DFT results

formula  symmetry  theory  result
niobium subcarbide  P-3m1  PET-OMAD-S (machine-learned potential)  unit cell volume (Z = 1) 41.50 Å³
Ru4NiAl4Ge  Cm  PBEsol  cell volume (20 atoms) 258.2 Å³; volume per atom 12.91 Å³
Zn6MnO8  Fm-3m  PBE  cell volume V 639.6 Å³; number of atoms in the cell 60
FrNp2O6  P-1  r2SCAN+U  unit-cell volume 353.7 Å³; number of formula units Z 2
4H diamond (carbon)  P6_3/mmc  SCC-DFTB (tight binding)  unit cell volume 45.09 Å³; number of atoms in the cell 8; volume per atom 5.636 Å³
PtPdNi2Si4  Pm  LDA  unit cell volume 104.6 Å³; number of atoms in the cell 8
La27WPt17  P1  r2SCAN  unit-cell volume (45 atoms) 1258 Å³
CdLu3N  Pm-3m  PBEsol  unit cell volume (Z = 1) 99.25 Å³
Cu2Sc2STe3  C2  optPBE-vdW  cell volume 383.0 Å³; number of formula units Z 2
LiSc2O3  C2/m  r2SCAN  cell volume V (Z = 4) 247.0 Å³
HfCoSi  Pnma  r2SCAN+rVV10  conventional cell volume 169.3 Å³; number of atoms in the cell 12
GeNb2Te4  P21/c  r2SCAN+rVV10  cell volume (28 atoms) 740.0 Å³; volume per atom 26.43 Å³
Sr2TiMnO6  Fm-3m  MACE-MPA-0+D3(BJ) (machine-learned potential)  volume of the unit cell (Z = 4) 464.1 Å³
GaAlBAs2P  P1  PET-OMat-S+D3(BJ) (machine-learned potential)  volume of the unit cell 223.4 Å³; number of formula units Z 2
V5Ag  P2/m  r2SCAN+SOC  cell volume 83.17 Å³; number of formula units Z 1; volume per atom 13.86 Å³
B2 RuTi  Pm-3m  PBE  volume of the conventional unit cell 29.21 Å³; number of atoms in the cell 2
Mn2Ti3N3  I4/mmm  r2SCAN  unit cell volume 167.2 Å³; number of atoms in the cell 16
CaPb3  Pm-3m  r2SCAN  unit cell volume (Z = 1) 118.5 Å³
RbMnAtO6  P312  r2SCAN  volume of the conventional unit cell 149.0 Å³; number of atoms in the cell 9
Ca3Ga2As4  C2/c  r2SCAN+D3(BJ)  cell volume 855.6 Å³; number of formula units Z 4; volume per atom 23.77 Å³
BaAgAs  P6_3/mmc  r2SCAN  unit cell volume 166.8 Å³; number of formula units Z 2
Ho3Cu3AlSi2  Pnma  r2SCAN  volume of the unit cell (36 atoms) 645.5 Å³
CaMoSe4  I41/a  PET-OMAD-S (machine-learned potential)  unit cell volume (24 atoms) 630.1 Å³
MgZn3O4  R3m  HSE06  unit cell volume (hexagonal axes, 24 atoms) 285.6 Å³
KCuCl2  P4/mmm  PET-OMat-S (machine-learned potential)  volume of the conventional unit cell 97.79 Å³; number of atoms in the cell 4
Ti6MoW3Rh2  I4mm  SG4  cell volume V 363.0 Å³; number of formula units Z 2
Ga2Al3BN6  Cm  PBEsol  unit cell volume 238.5 Å³; number of formula units Z 2
PbSnSTe  I-4m2  SG4  unit cell volume (Z = 4) 454.9 Å³
MgCuO2  R-3m  PET-OMat-S (machine-learned potential)  unit-cell volume (hexagonal axes) 116.4 Å³; number of atoms in the cell 12
NiRu3Sb8  P2/m  r2SCAN  volume of the conventional unit cell 257.4 Å³; number of formula units Z 1; volume per atom 21.45 Å³
ScHfN  P3m1  r2SCAN  cell volume (Z = 1) 47.19 Å³
HfSi2Ge3  Cm  PBE  cell volume 503.8 Å³; number of formula units Z 4; volume per atom 20.99 Å³